CaP₂S₆ (No. 15) by r²SCAN => frequency of the highest phonon mode 665 cm^-1, highest LO phonon frequency at Γ 658 cm^-1, average phonon frequency 261 cm^-1, Debye temperature from the mean phonon frequency 501 K, largest gap in the vibrational density of states (VDOS) 57 cm^-1, phonon zero-point energy EZP 48.6 meV atom⁻¹
ordered Bi₂Te₂.₅S₀.₅ (No. 8) by r²SCAN+rVV10 => frequency of the highest phonon mode 218 cm^-1, highest LO phonon frequency at Γ 218 cm^-1, average phonon frequency 91 cm^-1, Debye temperature from the mean phonon frequency 174 K, largest gap in the vibrational density of states (VDOS) 8 cm^-1, phonon zero-point energy EZP 16.9 meV atom⁻¹
ZrSeS2 (P21/m) by r²SCAN+rVV10 => frequency of the highest phonon mode 535 cm^-1, average phonon frequency 212 cm^-1, Debye temperature from the mean phonon frequency 406 K, largest gap in the vibrational density of states (VDOS) 220 cm^-1, phonon zero-point energy EZP 39.4 meV atom⁻¹, cv at 298 K 0.384 J/g·K
BrH₂Y (No. 164) by r²SCAN+rVV10 => frequency of the highest phonon mode 1325 cm^-1, highest LO phonon frequency at Γ 1325 cm^-1, average phonon frequency 573 cm^-1, Debye temperature from the mean phonon frequency 1100 K, largest gap in the vibrational density of states (VDOS) 205 cm^-1, phonon zero-point energy EZP 106.6 meV atom⁻¹
Ag₂SiTe₃ (No. 36) by r²SCAN+rVV10 => frequency of the highest phonon mode 386 cm^-1, highest LO phonon frequency at Γ 378 cm^-1, average phonon frequency 131 cm^-1, Debye temperature from the mean phonon frequency 251 K, largest gap in the vibrational density of states (VDOS) 118 cm^-1, phonon zero-point energy EZP 24.3 meV atom⁻¹
Cu3Nb2O8 (P-1) by r²SCAN => frequency of the highest phonon mode 885 cm^-1, highest LO phonon frequency at Γ 885 cm^-1, average phonon frequency 356 cm^-1, Debye temperature from the mean phonon frequency 684 K, largest gap in the vibrational density of states (VDOS) 26 cm^-1, phonon zero-point energy EZP 66.3 meV atom⁻¹
CO₃Zn (No. 62) by r²SCAN => frequency of the highest phonon mode 1584 cm^-1, highest LO phonon frequency at Γ 1584 cm^-1, average phonon frequency 551 cm^-1, Debye temperature from the mean phonon frequency 1058 K, largest gap in the vibrational density of states (VDOS) 258 cm^-1, phonon zero-point energy EZP 102.5 meV atom⁻¹
K4CuAgAs2 (C2/m) by r²SCAN+rVV10 => frequency of the highest phonon mode 278 cm^-1, highest LO phonon frequency at Γ 278 cm^-1, average phonon frequency 115 cm^-1, Debye temperature from the mean phonon frequency 220 K, largest gap in the vibrational density of states (VDOS) 41 cm^-1, phonon zero-point energy EZP 21.4 meV atom⁻¹
O₇STe₂ (No. 31) by r²SCAN+rVV10 => frequency of the highest phonon mode 1208 cm^-1, average phonon frequency 425 cm^-1, Debye temperature from the mean phonon frequency 815 K, largest gap in the vibrational density of states (VDOS) 141 cm^-1, phonon zero-point energy EZP 79.0 meV atom⁻¹, cv at 298 K 0.439 J/g·K
BaO₈P₂Sn (No. 147) by r²SCAN => frequency of the highest phonon mode 1179 cm^-1, highest LO phonon frequency at Γ 1179 cm^-1, average phonon frequency 471 cm^-1, Debye temperature from the mean phonon frequency 903 K, largest gap in the vibrational density of states (VDOS) 339 cm^-1, phonon zero-point energy EZP 87.6 meV atom⁻¹
Rb-Sr-Sn compound Rb₁₀SrSn₁₂ (No. 217) by r²SCAN => frequency of the highest phonon mode 152 cm^-1, average phonon frequency 79 cm^-1, Debye temperature from the mean phonon frequency 151 K, largest gap in the vibrational density of states (VDOS) 21 cm^-1, phonon zero-point energy EZP 14.7 meV atom⁻¹, cv at 298 K 0.239 J/g·K
Nb2NiSe2S4 (C2/m) by r²SCAN+rVV10 => frequency of the highest phonon mode 408 cm^-1, average phonon frequency 228 cm^-1, Debye temperature from the mean phonon frequency 437 K, largest gap in the vibrational density of states (VDOS) 0 cm^-1, phonon zero-point energy EZP 42.4 meV atom⁻¹, cv at 298 K 0.377 J/g·K
Ce-Mg-Ni compound CeMgNi₄ (No. 216) by r²SCAN (remark: may be too low, without LO-TO splitting) => frequency of the highest phonon mode 308 cm^-1
magnesium zirconium oxide (MgZrO₃) (No. 161) by r²SCAN => frequency of the highest phonon mode 757 cm^-1, highest LO phonon frequency at Γ 757 cm^-1, average phonon frequency 370 cm^-1, Debye temperature from the mean phonon frequency 710 K, largest gap in the vibrational density of states (VDOS) 128 cm^-1, phonon zero-point energy EZP 68.8 meV atom⁻¹
magnesium zinc tungsten oxide (MgZn₂WO₆) (No. 146) by r²SCAN => frequency of the highest phonon mode 847 cm^-1, highest LO phonon frequency at Γ 847 cm^-1, average phonon frequency 356 cm^-1, Debye temperature from the mean phonon frequency 683 K, largest gap in the vibrational density of states (VDOS) 43 cm^-1, phonon zero-point energy EZP 66.3 meV atom⁻¹
CdLaOSb (No. 129) by r²SCAN => frequency of the highest phonon mode 470 cm^-1, highest LO phonon frequency at Γ 470 cm^-1, average phonon frequency 159 cm^-1, Debye temperature from the mean phonon frequency 304 K, largest gap in the vibrational density of states (VDOS) 47 cm^-1, phonon zero-point energy EZP 29.5 meV atom⁻¹
MgCd3O4 (Pmmm) by r²SCAN => frequency of the highest phonon mode 551 cm^-1, highest LO phonon frequency at Γ 548 cm^-1, average phonon frequency 253 cm^-1, Debye temperature from the mean phonon frequency 486 K, largest gap in the vibrational density of states (VDOS) 0 cm^-1, phonon zero-point energy EZP 47.1 meV atom⁻¹
Y3SbO3 (C2/m) by r²SCAN => frequency of the highest phonon mode 592 cm^-1, highest LO phonon frequency at Γ 590 cm^-1, average phonon frequency 250 cm^-1, Debye temperature from the mean phonon frequency 481 K, largest gap in the vibrational density of states (VDOS) 0 cm^-1, phonon zero-point energy EZP 46.6 meV atom⁻¹
GeNa₅P₃ (No. 14) by r²SCAN => frequency of the highest phonon mode 362 cm^-1, highest LO phonon frequency at Γ 362 cm^-1, average phonon frequency 177 cm^-1, Debye temperature from the mean phonon frequency 340 K, largest gap in the vibrational density of states (VDOS) 9 cm^-1, phonon zero-point energy EZP 33.0 meV atom⁻¹
CsBeF3 (Pnma) by r²SCAN => frequency of the highest phonon mode 994 cm^-1, highest LO phonon frequency at Γ 994 cm^-1, average phonon frequency 325 cm^-1, Debye temperature from the mean phonon frequency 623 K, largest gap in the vibrational density of states (VDOS) 62 cm^-1, phonon zero-point energy EZP 60.4 meV atom⁻¹
Ba₂CuFO₂ (No. 166) by r²SCAN => frequency of the highest phonon mode 683 cm^-1, highest LO phonon frequency at Γ 683 cm^-1, average phonon frequency 209 cm^-1, Debye temperature from the mean phonon frequency 401 K, largest gap in the vibrational density of states (VDOS) 187 cm^-1, phonon zero-point energy EZP 38.9 meV atom⁻¹